First-principles data

When the (10-11) surface of TiPt2Al4 [R-3m] (10.9 Å film) is calculated with r2SCAN, the net magnetic moment μ is 0.14 Bohr magnetons per atom. When Al3ZrSc5 [P63/mcm] is calculated with r2SCAN, the net magnetic moment μ is 0.11 Bohr magnetons per atom. When Cu2O3 [R-3c] is calculated with r2SCAN, the net magnetic moment μ is 0.00 Bohr magnetons per atom. We ran r2SCAN on CsNi2Ge2 [I4/mmm] and found that its net magnetic moment μ is 0.00 Bohr magnetons per atom. When ScAg3F7 [Cm] is calculated with r2SCAN, the net magnetic moment μ is 0.09 Bohr magnetons per atom. We ran r2SCAN on Zn3V4Hf2C3 [C2/c] and found that its net magnetic moment μ is 0.07 Bohr magnetons per atom. When a (010)-oriented surface of NiCo8Fe2Mn [Cmm2] (15.7 Å thick film) is calculated with HSE06, the net magnetic moment μ is 2.15 Bohr magnetons per atom. We ran r2SCAN on MoLaN3 [R-3] and found that its net magnetic moment μ is 0.00 Bohr magnetons per atom. When Heusler MnCo2Sb [Fm-3m] is calculated with r2SCAN, the net magnetic moment μ is 1.50 Bohr magnetons per atom. We ran HSE06 on Nb3KO8 [Cmcm] and found that its net magnetic moment μ is 0.00 Bohr magnetons per atom. When Hf2Mg2Li3O6N [C2/m] is calculated with r2SCAN, the net magnetic moment μ is 0.00 Bohr magnetons per atom. We ran r2SCAN+U on CuMn5P6O24 [P1] and found that its net magnetic moment μ is 0.50 Bohr magnetons per atom. We ran r2SCAN+rVV10 on CoAgAs [Pnma] and found that its net magnetic moment μ is 0.00 Bohr magnetons per atom. When V2HfO6 [C2/m] is calculated with r2SCAN+U, the net magnetic moment μ is 0.00 Bohr magnetons per atom. We ran r2SCAN on OsYbB2 [Pnma] and found that its net magnetic moment μ is 0.00 Bohr magnetons per atom. We ran r2SCAN+rVV10 on InMg2AgS4 [Cmmm] and found that its net magnetic moment μ is 0.00 Bohr magnetons per atom. When In10Rb3Sb7 [Cc] is calculated with r2SCAN+rVV10, the net magnetic moment μ is 0.00 Bohr magnetons per atom. We ran r2SCAN on InMgLa3 [C2/m] and found that its net magnetic moment μ is 0.00 Bohr magnetons per atom. We ran r2SCAN+rVV10 on BiSr4Se2 [Cmcm] and found that its net magnetic moment μ is 0.00 Bohr magnetons per atom. When Al3CoO6 [R3] is calculated with r2SCAN, the net magnetic moment μ is 0.00 Bohr magnetons per atom. We ran r2SCAN on Sn3ZrO8 [Pmn21] and found that its net magnetic moment μ is 0.00 Bohr magnetons per atom. We ran PBEsol on Mn4LaCaAs4 [P4/mmm] and found that its net magnetic moment μ is 0.74 Bohr magnetons per atom. When Pt2Co [Pnma] is calculated with r2SCAN, the net magnetic moment μ is 0.95 Bohr magnetons per atom. We ran r2SCAN on Rh4La3SrO12 [Pm] and found that its net magnetic moment μ is 0.05 Bohr magnetons per atom.